DFT results

Calculations on ScMo$_5$ (C2/m) with r2SCAN yield a shortest Mo–neighbor distance in the first coordination shell of 2.632 Å and a maximum distance from Mo to its first-shell neighbors of 3.340 Å.